r2SCAN meta-GGA predicts that Ba2(O2)F2 [C2/m] (remark: elastically unstable) has an elastic constant (C46) of 16.3 GPa.
r2SCAN meta-GGA gives tetragonal CuMgInF$_6$ [P4$_2$nm, tetragonal] a quadrupole coupling size (Mg) of 3.13 MHz, a highest NQR line (Mg) of 0.899 MHz, a field gradient Vzz (In) of 4.49 ×10²¹ V/m², a field gradient's asymmetry (In) of 0.16, a quadrupole coupling size (In) of 83.7 MHz and a highest NQR line (In) of 13.9 MHz.
r²SCAN+rVV10 predicts that P63/mmc NiSb(10-11) on Pnma LaAsTe(001) (remark: this method failed a lab check: work of separation) has a work of separation of 1.39 J/m².
r²SCAN+rVV10 with independent particles and HSE06's gap, where absorption reaches 1 per μm predicts that DyHS [P-6m2] (remark: by direct transitions alone, 0.63 eV above the indirect gap) has a photon energy at which absorption reaches 1 per μm of 3.04 eV.
HSE06 hybrid DFT gives the (11-20) surface of Mg4SeTe3 [R3m] (8.9 Å film) a surface energy of 0.34 J/m².
r²SCAN+rVV10 predicts that rhombohedral potassium tetrabromogallate [R3c, rhombohedral] has an elastic constant (C11) of 15.8 GPa, an elastic constant (C12) of 8.3 GPa, an elastic constant (C13) of 8.5 GPa, an elastic constant (C33) of 19.5 GPa, an elastic constant (C44) of 4.2 GPa and an elastic constant (C14) of 2.8 GPa.
HSE06+D3(BJ) predicts that triclinic C$_{20}$H$_{14}$N$_2$O$_8$ [P$\bar{1}$, triclinic] has a theoretical band gap of 2.24 eV.
r2SCAN meta-GGA predicts that monoclinic CaIrZn$_{11}$ [C2/m, monoclinic] has a shear modulus of 41.6 GPa, a Young's modulus of 109 GPa, a Poisson ratio of 0.31, a density of 7.89 g/cm³, a hydrostatic bulk modulus of 94.5 GPa and a universal anisotropy index of 0.73.
r2SCAN meta-GGA predicts that cubic ScRh$_2$Sn [Fm$\bar{3}$m, cubic] has a formation energy of -0.92 eV per atom.
HSE06 + SOC predicts that electrons in wurtzite zinc oxide [P6$_3$mc, hexagonal] has a Seebeck coefficient at 300 K (doping 1e+18 per cm³) of -316 μV/K, a Seebeck coefficient at 300 K (doping 1e+19 per cm³) of -138 μV/K and a Seebeck coefficient at 300 K (doping 1e+20 per cm³) of -37 μV/K.
SevenNet-0+D3(BJ) (machine-learned potential) gives monoclinic C$_5$H$_8$N$_4$O$_4$ [Cc, monoclinic] (under an applied pressure of 6 GPa) (remark: doubtful: it relaxed to a cell whose proportions differ from the given one's by over 8%; without LO-TO splitting) a highest zone-center phonon frequency of 3414 cm⁻¹.
DFT (PBEsol) predicts that a Cd$_{\mathrm{In}}$ center (12-fold site) in tetragonal LaAuIn$_5$ [P4/mmm, tetragonal] (site fraction 1/20) has a substitution energy of 0.10 eV.
r²SCAN+rVV10 gives triclinic Y$_2$Co$_2$Se$_5$ [P$\bar{1}$, triclinic] a net magnetic moment of 0.00 μB per atom.
OFR2 gives cubic WIrTiAl [F$\bar{4}$3m, cubic] (constrained to the NbIrTiAl lattice) a density of states within about 0.2 eV of the Fermi level of 0.938 states/eV per atom, a mean Fermi velocity of 3.142 10⁵ m/s, a spin polarisation near the Fermi level of -19.94 % and a largest spin moment on one atom of 0.848 μB.
HSE06 hybrid DFT predicts that Ba4TiP4 [P42/nmc] has a theoretical band gap of 1.31 eV.
DFT-LDA predicts that trigonal ordered ZnSe$_{0.5}$Te$_{0.5}$ [P3m1, trigonal] has a mean electron effective mass of 0.09 electron masses.